Simulation summary

monoclinic Er₂O₂(SO₄) (C2/c, No. 15), (310)-oriented surface by r²SCAN (remark: 4f levels left out) → surface ionization energy 7.09 eV
monoclinic CaAl₂O₄(010) surface (P2₁/m, No. 11), outermost layer CaAl₂O₄, subsurface CaAl₂O₄, from the bulk band edges by r²SCAN → surface ionization energy 5.61 eV
Tl2Sn2S5 (C2/c), (11-1) surface by r²SCAN+rVV10 → surface ionization energy 5.70 eV
Sr2MgCl6 (P-3), (0001) surface by r²SCAN+rVV10 → surface ionization energy 7.34 eV
monoclinic Rb₃NpO₄(OH)₂·H₂O(011) surface (P2₁/c, No. 14), outermost layer RbO, subsurface a half layer of H and H, from the bulk band edges by HSE → surface ionization energy 5.84 eV
sulvanite-type Cu3VTe4 (P-43m), (100) surface by r²SCAN+rVV10 → surface ionization energy 4.40 eV
tetragonal AgAlGeO₄(112) surface (I-4, No. 82), outermost layer a half layer of O, subsurface 2 O and AgAlGe, from the bulk band edges by r²SCAN → surface ionization energy 7.28 eV
tetragonal Si₂BAs(101) surface (I-42d, No. 122), outermost layer As, subsurface Si, from the bulk band edges by r²SCAN → surface ionization energy 5.25 eV
Zn2InPN4 (Pmn21), (120) surface, ending in Zn over N, In (out of InN), N (out of InN) and ZnPN2, from the bulk band edges by r²SCAN → surface ionization energy 5.10 eV
AuGaSe2 (P42/m), (101) surface, 8.8 Å film by GGA-PBEsol → surface ionization energy 5.86 eV
monoclinic PbCdSn₂Te₄(010) surface (C2/m, No. 12), 8.8 Å thick film by rev-vdW-DF2 → surface ionization energy 4.68 eV
monoclinic Gd₃CI₃(10-1) surface (P2₁/m, No. 11), outermost layer 2 I, subsurface Gd, from the bulk band edges by HSE → surface ionization energy 3.57 eV